[LDA] Al2NiRh4Cr [P4/mmm, #123] (remark: another spin order may be lower): net moment = 3.27 μB/formula unit
[r2SCAN] Cu3Pt6Co18Si [P-3m1, #164] (remark: the magnetic order is undecided): net moment = 35.90 μB/formula unit
[r2SCAN] TaSbO4F2 [Ima2, #46]: net moment = 0.00 μB/formula unit
[rVV10] AlMn [P4/mmm, #123] (remark: other calculations of this phase find no net moment): net moment = 1.82 μB/formula unit
[r2SCAN] Pu2ThCeP4 [P2/m, #10]: net moment = 0.00 μB/formula unit
[TM] MnS2 [R-3m, #166] (remark: other calculations of this phase find no net moment): net moment = 2.99 μB/formula unit
[r2SCAN] Cu3K2Se3 [P-62m, #189]: net moment = 0.00 μB/formula unit
[r2SCAN+rVV10] hexagonal Na3Sb [P6_3/mmc, #194]: net moment = 0.00 μB/formula unit
[r2SCAN] Cr2Zr4Ge5 [Ibam, #72]: net moment = 0.00 μB/formula unit
[HSE06] RhLaO3 [Cmcm, #63]: net moment = 0.00 μB/formula unit
[mBEEF] In3Ag12Fe [P4/mmm, #123] (remark: another spin order may be lower): net moment = 3.05 μB/formula unit
[r2SCAN] Nb2Na3KSbAsO12 [C2/m, #12]: net moment = 0.00 μB/formula unit
[r2SCAN] OsRbCsF6 [P312, #149]: net moment = 2.00 μB/formula unit
[r2SCAN+rVV10] GdNiBr [P-3m1]: net moment = 7.0 μB/formula unit
[HSEsol] CaLaCoGa [F-43m] (remark: not the ground state): net moment = 1.56 μB/formula unit
[r2SCAN] W3Sc2N6 [P6_3/mmc, #194]: net moment = 0.00 μB/formula unit
[PBEsol] IrNiCu [P3m1] (remark: another spin order may be lower): net moment = 0.61 μB/formula unit
[r2SCAN+rVV10] La2BrF7 [Cm, #8]: net moment = 0.00 μB/formula unit
[r2SCAN+rVV10] Np2CaCl8 [C2/m, #12]: net moment = 0.00 μB/formula unit
[LDA] IrMnSi [Pnma, #62] (remark: other calculations of this phase find no net moment): net moment = 2.92 μB/formula unit
[HSE06] NpSb [P4/mmm] (remark: doubtful: it relaxed to a cell whose proportions differ from the given one's by over 8%): net moment = 4.31 μB/formula unit
[r2SCAN] Cu2Ca3O4Cl2 [I4/mmm, #139]: net moment = 0.00 μB/formula unit
[r2SCAN] TiBa2RbO4F [I4/mcm, #140]: net moment = 0.00 μB/formula unit
[r2SCAN] NiCu2F4 [Imma, #74] (remark: another spin order may be lower): net moment = 2.01 μB/formula unit